Simulation summary

a film of ScCl₃(0001) on Ge₂Sb₂Te₅(0001) was studied in r²SCAN+rVV10 with HSE06 band edges, where its valence band offset ΔE_v (positive if lower in Ge₂Sb₂Te₅) equals -4.24 eV and its conduction band offset ΔE_c (positive if lower in Ge₂Sb₂Te₅) equals 0.581 eV. Within r2SCAN meta-GGA, V_{Ba}× in BaAg₂SnS₄ (I222) (Ba-rich) is found to have a formation enthalpy of 5.5 eV.